Computed values

With PBEsol's harmonic phonons, and in part a learned potential's expansion of a structure that it relaxed and DFT didn't, we obtain for rock salt CsH a zero-point renormalization of the band gap of -264 meV, an E_g(300 K) − E_g(static) of -228 meV and a temperature coefficient of the band gap near 300 K of 0.042 meV/K.